According to r²SCAN, Fe2In5Nb4 [#10] has an E_hull of 75 meV per atom, an atomization energy per atom of 4.30 eV/atom, a N(E_F) of 0.37 per eV per atom, a bare Sommerfeld coefficient of 9.5 mJ/(mol K²) and a density of 8.55 g/cm^3.
At the r²SCAN level, Al7GeSr2 [#99] shows an E_hull of 34 meV per atom, an atomization energy per atom of 3.55 eV/atom, a N(E_F) of 0.31 per eV per atom, a bare Sommerfeld coefficient of 7.4 mJ/(mol K²) and a density of 3.30 g/cm^3.
At the r2SCAN+rVV10 level, Sr2YSe3 [P-3m1] shows an E_hull of 24 meV per atom, an atomization energy per atom of 4.97 eV/atom, a N(E_F) of 0.25 per eV per atom, a bare Sommerfeld coefficient of 3.48 mJ/(mol K²) and a density of 5.02 g/cm^3.
According to r²SCAN, Au2Cr [#12] has an E_hull of 6 meV per atom, an atomization energy per atom of 3.55 eV/atom, a N(E_F) of 0.37 per eV per atom, a bare Sommerfeld coefficient of 2.61 mJ/(mol K²), a density of 14.74 g/cm^3 and a heat of formation with spin-orbit effects included of -0.116 eV/atom.
At the r²SCAN level, Sr2FeO4 [I4/mmm] shows an E_hull of 0.0 meV per atom, an atomization energy per atom of 5.33 eV/atom, a N(E_F) of 0.11 per eV per atom, a bare Sommerfeld coefficient of 1.82 mJ/(mol K²) and a density of 5.37 g/cm^3.
At the r²SCAN level, Ta3NbIn2C2 [P3m1] shows an E_hull of 43 meV per atom, an atomization energy per atom of 6.77 eV/atom, a N(E_F) of 0.40 per eV per atom, a bare Sommerfeld coefficient of 7.60 mJ/(mol K²), a density of 11.85 g/cm^3 and a heat of formation with spin-orbit effects included of -0.484 eV/atom.
At the r²SCAN level, Ge6Mn6Sm [#191] shows an E_hull of 65 meV per atom, a N(E_F) of 0.29 per eV per atom, a bare Sommerfeld coefficient of 9.0 mJ/(mol K²), a density of 7.92 g/cm^3 and a net non-4f magnetic moment of 0.00 μB per formula unit.
At the r2SCAN+U level, molybdenum pentoxide (Mo2O5) [#82] shows an E_hull of 56 meV per atom, a N(E_F) of 0.014 per eV per atom, a bare Sommerfeld coefficient of 0.21 mJ/(mol K²) and a density of 4.78 g/cm^3.
At the r²SCAN level, As2Pd4Zr [#136] shows an E_hull of 112 meV per atom, an atomization energy per atom of 4.53 eV/atom, a N(E_F) of 0.76 per eV per atom, a bare Sommerfeld coefficient of 12.53 mJ/(mol K²) and a density of 9.57 g/cm^3.
At the r²SCAN level, Y3ScPd4 [Pmmm] shows an E_hull of 39 meV per atom, an atomization energy per atom of 4.98 eV/atom, a N(E_F) of 0.59 per eV per atom, a bare Sommerfeld coefficient of 11.04 mJ/(mol K²) and a density of 7.45 g/cm^3.
At the r²SCAN level, TiNiZn [P-62m] shows an E_hull of 44 meV per atom, an atomization energy per atom of 3.94 eV/atom, a N(E_F) of 0.72 per eV per atom, a bare Sommerfeld coefficient of 5.10 mJ/(mol K²) and a density of 7.13 g/cm^3.
At the r²SCAN level, CuFe2Ga [#123] shows an E_hull of 56 meV per atom, an atomization energy per atom of 4.08 eV/atom, a N(E_F) of 0.44 per eV per atom, a bare Sommerfeld coefficient of 4.12 mJ/(mol K²) and a density of 8.33 g/cm^3.
At the r²SCAN level, Ca2Ir2B [Immm] shows an E_hull of 90 meV per atom, an atomization energy per atom of 5.42 eV/atom, a N(E_F) of 0.26 per eV per atom, a bare Sommerfeld coefficient of 3.05 mJ/(mol K²), a density of 8.83 g/cm^3 and a heat of formation with spin-orbit effects included of -0.481 eV/atom.
According to r²SCAN, IrNi3 [#25] has an E_hull of 59 meV per atom, an atomization energy per atom of 5.22 eV/atom, a N(E_F) of 1.44 per eV per atom, a bare Sommerfeld coefficient of 13.56 mJ/(mol K²), a density of 13.09 g/cm^3 and a heat of formation with spin-orbit effects included of 0.039 eV/atom.
According to r²SCAN, GeTiY [#139] has an E_hull of 0.0 meV per atom, an atomization energy per atom of 5.04 eV/atom, a N(E_F) of 0.45 per eV per atom, a bare Sommerfeld coefficient of 3.15 mJ/(mol K²) and a density of 5.47 g/cm^3.
At the r²SCAN level, Cu3F10K4 [#139] shows an E_hull of 19 meV per atom, an atomization energy per atom of 3.85 eV/atom, a N(E_F) of 0.14 per eV per atom, a bare Sommerfeld coefficient of 5.6 mJ/(mol K²) and a density of 3.80 g/cm^3.
According to r²SCAN, Fe2Ni5Rh [#55] has an E_hull of 0.0 meV per atom, an atomization energy per atom of 4.89 eV/atom, a N(E_F) of 0.43 per eV per atom, a bare Sommerfeld coefficient of 8.08 mJ/(mol K²) and a density of 9.28 g/cm^3.
At the r²SCAN level, Zr3Sb5 [P-4n2] shows an E_hull of 28 meV per atom, an atomization energy per atom of 4.38 eV/atom, a N(E_F) of 0.39 per eV per atom, a bare Sommerfeld coefficient of 7.44 mJ/(mol K²), a density of 7.59 g/cm^3 and a heat of formation with spin-orbit effects included of -0.654 eV/atom.
At the r2SCAN+rVV10 level, Tl2PuSnSe4 [P2/m] shows an E_hull of 28 meV per atom, an atomization energy per atom of 3.74 eV/atom, a N(E_F) of 0.40 per eV per atom, a bare Sommerfeld coefficient of 7.52 mJ/(mol K²), a density of 7.78 g/cm^3 and a heat of formation with spin-orbit effects included of -0.874 eV/atom.
According to r²SCAN, LaNiRhSn2 [#129] has an E_hull of 0.0 meV per atom, an atomization energy per atom of 4.82 eV/atom, a N(E_F) of 0.47 per eV per atom, a bare Sommerfeld coefficient of 5.55 mJ/(mol K²), a density of 8.56 g/cm^3 and a heat of formation with spin-orbit effects included of -0.713 eV/atom.
At the r²SCAN level, ZrV3C [Pnma] shows an E_hull of 100 meV per atom, an atomization energy per atom of 5.78 eV/atom, a N(E_F) of 0.85 per eV per atom, a bare Sommerfeld coefficient of 10.00 mJ/(mol K²) and a density of 6.54 g/cm^3.
According to r²SCAN, Ta4C2N [R-3m] has an E_hull of 79 meV per atom, an atomization energy per atom of 8.22 eV/atom, a N(E_F) of 0.29 per eV per atom, a bare Sommerfeld coefficient of 4.69 mJ/(mol K²), a density of 14.8 g/cm^3 and a heat of formation with spin-orbit effects included of -0.815 eV/atom.
According to r²SCAN, Al8Ir2W [#71] has an E_hull of 17 meV per atom, an atomization energy per atom of 5.21 eV/atom, a N(E_F) of 0.15 per eV per atom, a bare Sommerfeld coefficient of 3.7 mJ/(mol K²), a density of 7.85 g/cm^3 and a heat of formation with spin-orbit effects included of -0.562 eV/atom.
According to r²SCAN, Pr3Si2 [#127] has an E_hull of 0.0 meV per atom, a N(E_F) of 0.70 per eV per atom, a bare Sommerfeld coefficient of 8.20 mJ/(mol K²), a density of 5.84 g/cm^3 and a net non-4f magnetic moment of 0.75 μB per formula unit. In experiments on it, the density is 6.044 g/cm³ (X-ray).